Calculations on monoclinic C17H13NO4 (No. 4) with r²SCAN+rVV10 yield an average net Bader charge per C atom of 0.24 e, an average net Bader charge per H atom of 0.17 e, an average net Bader charge per O atom of -1.25 e and an average net Bader charge per N atom of -1.39 e.
With r²SCAN shifted to the HSE06 gap, we obtain for cubic AlNa3P3O9N (No. 198) a static index of refraction (electronic only) of 1.58, an electronic contribution to the dielectric constant of 2.50, a refractive index n (λ = 589 nm) of 1.59, a constringence of 79, a direct absorption edge (α = 1 μm⁻¹) of 7.92 eV and a calculated offset of the absorption onset above the band gap of 1.00 eV.
With r²SCAN, we obtain for tetragonal Ga6PdY (No. 123) a Ga 4p PDOS per atom integrated over occupied states of 2.1 and a Ga 4p-band center vs. E_F (occupied states) of -3.97 eV.
With GAM, we obtain for a Sn dopant on an Al site (Sn_Al) in AlZr3C2 MAX phase (No. 194) (1 out of 6) a DOS near E_F (about ±0.4 eV) of 0.283 states/eV per atom.
Calculations on hexagonal GaIn2LuO6 (No. 187) with PBEsol yield a static dielectric constant of 28.
With r²SCAN+rVV10, we obtain for rhombohedral Mo2SSeTe2 (No. 160) (+2.4% equibiaxial strain in (0001)) a strain component in the direction normal to (0001) of -1.564 %.
Calculations on monoclinic YI3O9 (No. 14) with r²SCAN yield an elastic tensor component C11 of 101 GPa, an elastic tensor component C12 of 11.4 GPa, an elastic tensor component C13 of 12.6 GPa, an elastic tensor component C22 of 38.0 GPa, an elastic tensor component C23 of 12.0 GPa and an elastic tensor component C33 of 56.9 GPa.
With r²SCAN+D3(BJ), we obtain for trigonal Zr3S4Te2 (No. 156) an atomic volume of 25 Å³/atom.